[HSE] AlN, pair made of a carbon-for-nitrogen substitution and a carbon-for-nitrogen substitution (C_N–C_N) (remark: C_N–C_N(+4) may not be converged; C_N(+5) may not be converged): binding energy of the complex for EF at the VBM (energy cost of separating the pair) = 2.19 eV